triclinic V₄P₇O₂₄ (P-1); r2SCAN+U; elastic constant (C44): 46.0 GPa; elastic constant (C55): 43.9 GPa; elastic constant (C66): 73.1 GPa; elastic constant (C14): -13.2 GPa; elastic constant (C15): -6.0 GPa; elastic constant (C16): -8.2 GPa